DFT results

1. FeCo(110) deposited on CaF2(110): r2SCAN+rVV10 with HSE06 band edges (remark: this method failed a lab check: a barrier's change between two metals on one substrate) electron Schottky barrier 3.36 eV, hole Schottky barrier 6.13 eV
2. La5Ru2 (C2/c): r²SCAN C46 -1.5 GPa
3. Na2BaCuV2O8 (C2/c): r2SCAN+U average volume of sodium atoms by Bader partitioning 8.4 Å3, average volume of barium atoms by Bader partitioning 23.1 Å3, average volume of copper atoms by Bader partitioning 9.7 Å3, average volume of vanadium atoms by Bader partitioning 7.4 Å3, average volume of oxygen atoms by Bader partitioning 15.3 Å3
4. ZnFeP2O7 (P-1), at 300 K: r2SCAN+U 3rd-order/2nd-order force ratio in percent for thermal displacements with classical statistics 13, 100 × τ_4ph⁻¹/τ_total⁻¹ for heat-carrying modes 15, percentage of lattice thermal conductivity from wave-like tunnelling 19